DFT results

| Crystal | Space group | Functional | Result |
|---|---|---|---|
| Pr2Zr3O8Br2 | Pbcn | DFT (r2SCAN) | cell volume V (Z = 4) 1021 Å³ |
| CdS2V2O10 | Fddd | PBE+U | cell volume V 1462 Å³; number of formula units Z 8 |
| intermetallic Co2Sn13 | P-1 | DFT (r2SCAN) | cell volume V 388.1 Å³; number of formula units Z 1; volume per atom 25.87 Å³ |
| chalcopyrite AgGaS2 | I-42d | AM05 | cell volume V 337.6 Å³; number of atoms in the cell 16 |
| TiOCl2 | C2/m | r2SCAN+rVV10 | cell volume V 305.9 Å³; number of formula units Z 4 |
| CuGe4Te5 | I4/mmm | r2SCAN+rVV10 | cell volume V (Z = 2) 493.6 Å³ |
| C16H10O4S10 | P-1 | PET-MAD-S 1.6+D3(BJ) (machine-learned potential) | cell volume V (80 atoms) 1047 Å³ |
| double perovskite Sr2AlTaO6 | Fm-3m | SevenNet-0+D3(BJ) (machine-learned potential) | cell volume V 476.6 Å³; number of atoms in the cell 40 |
| MgS | P42/mnm | DFT (r2SCAN) | cell volume V (8 atoms) 188.2 Å³; volume per atom 23.53 Å³ |
| intermetallic Hf3Co2Cu | P4/mmm | hybrid DFT (HSE06) | cell volume V (6 atoms) 95.28 Å³ |
| intermetallic MgYPdAg | F-43m | DFT (r2SCAN) | cell volume V 320.0 Å³; number of formula units Z 4 |
| potassium gold fluoride KAuF5 | P-1 | DFT (r2SCAN) | cell volume V 230.7 Å³; number of formula units Z 2 |